crystal & space group & functional & result \\
\hline
orthorhombic Ba2FeSbSe5 & Pnma & r2SCAN+rVV10 & distance to the next valence band of its spin 0.00 eV \\
CsLiFe2Cl8 & C2/m & r2SCAN+U+rVV10 & distance to the next valence band of its spin 0.03 eV \\
monoclinic K2Co(SeO4)2·6H2O & P2_1/c & r2SCAN+U & distance to the next valence band of its spin 0.00 eV; distance to the valence top of the other spin 0.28 eV \\
monoclinic C4H16Cl4CuN6 & C2/c & r2SCAN+rVV10 & distance to the next valence band of its spin 0.24 eV \\
rhombohedral Na3La3PaS8 & R-3m & r2SCAN+rVV10 & distance to the next valence band of its spin 2.39 eV; distance to the valence top of the other spin 2.34 eV \\
monoclinic Cs2TeF7 & C2/c & r²SCAN & distance to the next valence band of its spin 2.30 eV \\
triclinic Fe(CF3SO3)2·6H2O & P-1 & r2SCAN+U+rVV10 & distance to the next valence band of its spin 2.81 eV; distance to the valence top of the other spin 1.42 eV \\
orthorhombic LiBa3Ru2O9 & Cmcm & r²SCAN & distance to the next valence band of its spin 0.00 eV \\
Zn2NiWO6 & P21/c & r2SCAN+U & distance to the next valence band of its spin 0.00 eV \\
monoclinic Li4(O2)9 & P2_1/c & r²SCAN & distance to the next valence band of its spin 0.00 eV; distance to the valence top of the other spin 0.54 eV \\
NbI3 & C2/m & r2SCAN+rVV10 & distance to the next valence band of its spin 0.00 eV \\
double perovskite Ba2NiMoO6 & - & r2SCAN+U & distance to the next valence band of its spin 0.00 eV \\